Calculated properties

Compound & Symmetry & Theory & Result \\
\hline
C$_2$H$_8$Cl$_2$N$_4$NiS$_2$ & Cc & r2SCAN+rVV10 & cell volume (76 atoms) 936.3 Å³ \\
TiRuNiAl & P4mm & r²SCAN & unit-cell volume (Z = 1) 53.22 Å³ \\
NaV2F6 & C2/m & r²SCAN & volume of the unit cell 230.4 Å³; number of formula units Z 2; volume per atom 12.80 Å³ \\
W$_3$Zn$_2$CdGa$_6$ & Fmmm & PET-OMAD-S (machine-learned potential) & unit cell volume (48 atoms) 717.7 Å³; volume per atom 14.95 Å³ \\
MgBi2F8 & C2/m & rVV10 & cell volume V (Z = 2) 320.4 Å³ \\
monoclinic benzene (C$_6$H$_6$) & - & rVV10 & unit cell volume 220.5 Å³; number of atoms in the cell 24; volume per atom 9.189 Å³ \\
Bi$_2$SbSe$_3$ & P$\bar{3}$m1 & PET-OMat-S (machine-learned potential) & unit cell volume 165.4 Å³; number of formula units Z 1; volume per atom 27.56 Å³ \\
β-tin nitride & - & PET-MAD-S 1.6+D3(BJ) (machine-learned potential) & cell volume (Z = 2) 232.4 Å³ \\